Calculated properties

Compound; Symmetry; System; Functional; Remark; Result
germanium; -; As_Ge–P_Ge complex; DFT (r2SCAN); -; "transition level above valence band (+2/+1) 0.01 eV; transition level above valence band (+1/0) 0.23 eV"
HoCrBr6; C2; -; r2SCAN+U+rVV10 shifted to the HSE06 gap; -; "refractive index at long wavelengths 2.00; electronic permittivity 4.00; refractive index at 589 nm 2.08; birefringence at long wavelengths 0.044; birefringence at 589 nm 0.054; Abbe number 14"
Y12Fe2In3; I4/mmm; -; DFT (r2SCAN); -; electrons outside the atoms per formula unit 0.50
crystalline Nb3Re on amorphous ZrO2 with 4.5 O/nm² between them; -; -; DFT (r2SCAN); "a learned potential made the glass; this method failed its lab check"; effective work function 3.774 eV
Mg5In2; Ibam; -; DFT (r2SCAN); -; "mean phonon frequency (Mg) 177 cm-1; mean phonon frequency (In) 91 cm-1"
CoAl5Te3O18; P4_2nm; -; DFT (r2SCAN); -; "density 5.53 g/cm³; energy above competing phases 0 meV/atom; cohesive energy 5.17 eV/atom"
akatoreite (Mn9Al2Si8O24(OH)8); -; -; r2SCAN+U; -; "effective density of valence states at 300 K 6.2e+20 per cm³; distance to the next valence band of its spin 0.13 eV; distance to the valence top of the other spin 0.13 eV"
Rb2CePd3F12; R-3m; -; DFT (r2SCAN); -; "field gradient Vzz (Rb) -1.87 ×10²¹ V/m²; field gradient's asymmetry (Rb) 0.00; quadrupole coupling size (Rb) 6.03 MHz; highest NQR line (Rb) 3.02 MHz; field gradient Vzz (Ce) 14.4 ×10²¹ V/m²; field gradient's asymmetry (Ce) 0.00"
Si (111) with a Zr5Si3 overlayer, with segregated Ca; -; -; r2SCAN with HSE06 band edges; this method failed its lab check; "electron barrier 0.39 eV; hole barrier 0.73 eV"
LuPt; Cmcm; -; DFT-PBEsol; -; resistivity at 300 K 14.6 μΩ cm
Sr4Ti3Nb2O15; R-3m; -; GW (G0W0 from r2SCAN); -; theoretical band gap 3.40 eV
CoMnAlO4; P4_122; temp. 600 K; r2SCAN+U; -; "lattice thermal conductivity (a) 7.6 W/(m K); lattice thermal conductivity (b) 7.6 W/(m K); lattice thermal conductivity (c) 6.7 W/(m K)"